r2SCAN meta-GGA run on ErTiSi (P4/nmm) finished: conventional cell volume (Z = 2) = 120.5 Å³